DFT results

Compound; Symmetry; Theory; Volume of the unit cell (15 atoms) [Å³]
trigonal Ba₃SrNb₂O₉; P3̄m1; DFT-PBE; 241.9